Calculated properties

Crystal & Symmetry & Method & Unit-cell volume (36 atoms) [Å³] & Volume per atom [Å³] \\
\hline
Sc6MgNi2 & Immm & r²SCAN & 744.1 & 20.67 \\